First-principles data

Sc3ZrN in C2/m | r²SCAN | density: 4.18 g/cm³ | energy above competing phases: 30 meV/atom | cohesive energy: 5.37 eV/atom | states at Fermi level: 0.60 per eV per atom